Computed values

1. rhombohedral Br8CdIn6 (R-3): HSE06 calculated E_gap 2.80 eV
2. tetragonal O4PtZn2 (P4_322): r2SCAN (remark: signs depend on the cell's orientation) piezoelectric constant d14 0.3 pC/N